Within derived from Eliashberg theory (on r2SCAN's linear response, with PBEsol's spin-orbit correction), Au₂InSb [Pm] is found to have a defect-free depairing current density j_dp of 28 MA/cm².